Simulation summary

1. Y-Cu-Ga compound YCuGa (P6_3/mmc): DFT (r2SCAN) cell volume V (Z = 2) 114.8 Å³, volume per atom 19.14 Å³
2. barium zirconium titanium nitride Ba3ZrTi2N6 (Pmmn): DFT (r2SCAN) cell volume V (Z = 2) 400.8 Å³
3. cobalt aluminum germanide Co2Al2Ge (P-3m1): DFT (r2SCAN) cell volume V (Z = 1) 66.00 Å³
4. Ba2Sr2SO3 (I4/mmm): SG4 cell volume V (16 atoms) 354.8 Å³, volume per atom 22.18 Å³